Computed values

When H$_2$O$_6$STh [Pnma] is calculated with r2SCAN, the C$_v$(50 K) is 32 J/(mol K), the C$_v$(100 K) is 71 J/(mol K), the C$_v$(200 K) is 123 J/(mol K), the C$_v$(298 K) is 157 J/(mol K), the C$_v$(600 K) is 204 J/(mol K) and the C$_v$(1000 K) is 223 J/(mol K). We ran r2SCAN on InLaNiRh [Pmma] and found that its ΔE$_{hull}$ is 32 meV per atom, its cohesive energy is 4.70 eV per atom, its density of states at the Fermi energy is 0.67 per eV per atom, its bare linear specific-heat coefficient γ$_b$ is 6.28 mJ/(mol K²) and its calculated density is 8.48 g cm⁻³.